Simulation summary

| Compound | Symmetry | Functional | Result |
|---|---|---|---|
| monoclinic NbNi15Sb4 | C2/m | DFT-r2SCAN | cell volume V 497.2 Å³; number of formula units Z 2 |
| monoclinic Zr2IClBr4 | Pm | HSE06+D3(BJ) | cell volume V 243.0 Å³; number of formula units Z 1; volume per atom 30.37 Å³ |
| cubic Mo3NbN4 | Pm-3m | DFT-PBE | cell volume V (8 atoms) 82.73 Å³ |
| orthorhombic C4H3F2N | Pbca | DFT (LDA) | cell volume V 734.0 Å³; number of formula units Z 8 |
| rhombohedral Fe4Pd | R-3m | MACE-MPA-0 (machine-learned potential) | cell volume V (hexagonal axes) 191.2 Å³; number of atoms in the cell 15 |
| rhombohedral SnSiGe2 | R3m | DFT-PBE | cell volume V (hexagonal axes) 312.0 Å³; number of formula units Z 3 |
| tetragonal SrHfSb2Te2 | P4mm | DFT-PBE | cell volume V (Z = 1) 175.7 Å³ |
| orthorhombic BaPt2Ag2Au | Cccm | PET-OMAD-S (machine-learned potential) | cell volume V 487.9 Å³; number of atoms in the cell 24; volume per atom 20.33 Å³ |
| tetragonal TiNi2AuZn2 | P4mm | revPBE | cell volume V 84.77 Å³; number of formula units Z 1; volume per atom 14.13 Å³ |
| trigonal AlBP2 | P-3m1 | DFT (LDA) | cell volume V (8 atoms) 113.1 Å³ |
| monoclinic CoSn | C2/m | PET-OMat-S (machine-learned potential) | cell volume V (16 atoms) 265.5 Å³ |
| hexagonal CeNi3 | P6_3/mmc | DFT-r2SCAN | cell volume V 339.6 Å³; number of atoms in the cell 24 |
| L12 TiRh3 | - | MACE-MPA-0 (machine-learned potential) | cell volume V (Z = 1) 57.64 Å³; volume per atom 14.41 Å³ |
| orthorhombic LaMnRuP2 | F222 | DFT-r2SCAN | cell volume V 1012 Å³; number of atoms in the cell 60 |
| monoclinic TiSi2O6 | C2/c | DFT-r2SCAN | cell volume V (Z = 4) 419.9 Å³; volume per atom 11.66 Å³ |
| NbSiO4 | P2 | DFT-r2SCAN | cell volume V (Z = 3) 311.3 Å³; volume per atom 17.29 Å³ |
| rhombohedral Rh (metallic rhodium) | R-3m | DFT-PBEsol | cell volume V (hexagonal axes, 9 atoms) 121.8 Å³ |
| tetragonal PdAl4Si | I4_1/amd | DFT-r2SCAN | cell volume V (Z = 4) 416.8 Å³ |
| tetragonal Nb5Ge3 | - | DFT-PBEsol | cell volume V 521.9 Å³; number of atoms in the cell 32 |
| Hf4Nb4TlGe8Sb4Te4 | Cmmm | r²SCAN+rVV10 | cell volume V 1102 Å³; number of atoms in the cell 50 |
| trigonal Mo2C (molybdenum hemicarbide) | P-31m | TM | cell volume V (Z = 3) 111.4 Å³; volume per atom 12.38 Å³ |
| trigonal NbSiC2 | P3m1 | PET-OMat-S (machine-learned potential) | cell volume V 199.3 Å³; number of atoms in the cell 16 |
| orthorhombic K2O2 (dipotassium peroxide) | Cmce | r²SCAN+rVV10 | cell volume V 294.7 Å³; number of formula units Z 4 |
| orthorhombic LiLuO2 | Pca2_1 | DFT-r2SCAN | cell volume V (16 atoms) 177.3 Å³ |